defect chalcopyrite Al2HgTe4 | r2SCAN+rVV10 and r2SCAN (remark: signs depend on the cell's orientation) | d14 coefficient: 7.3 pC/N | d15 coefficient: -1.9 pC/N | d31 coefficient: -0.5 pC/N | d36 coefficient: 5.9 pC/N
Y11La5O24 (space group P1, #1) | r²SCAN (remark: signs depend on the cell's orientation) | d21 coefficient: 0.1 pC/N | d22 coefficient: -0.2 pC/N | d23 coefficient: -0.4 pC/N | d24 coefficient: 0.5 pC/N | d25 coefficient: 0.1 pC/N | d26 coefficient: -0.3 pC/N
BeMgSe2 (space group Cm, #8) | r²SCAN (remark: signs depend on the cell's orientation) | d31 coefficient: -0.4 pC/N | d32 coefficient: 0.5 pC/N | d33 coefficient: -0.3 pC/N | d35 coefficient: -1.2 pC/N
Ga7InN8 (space group Cm, #8) | r²SCAN (remark: signs depend on the cell's orientation) | d31 coefficient: 0.0 pC/N | d32 coefficient: 0.8 pC/N | d33 coefficient: -0.7 pC/N | d35 coefficient: -3.5 pC/N
Al2Te2Se (space group Imm2, #44) | r2SCAN+rVV10 and r2SCAN (remark: signs depend on the cell's orientation) | d15 coefficient: 5.5 pC/N | d24 coefficient: 10.6 pC/N | d31 coefficient: 1.1 pC/N | d32 coefficient: 0.7 pC/N | d33 coefficient: 0.8 pC/N
CdZnSe2 (space group Cm) | r2SCAN+rVV10 and r2SCAN (remark: signs depend on the cell's orientation) | d11 coefficient: 3.1 pC/N | d12 coefficient: -0.9 pC/N | d13 coefficient: -2.0 pC/N | d15 coefficient: 1.9 pC/N | d24 coefficient: -5.7 pC/N | d26 coefficient: -1.7 pC/N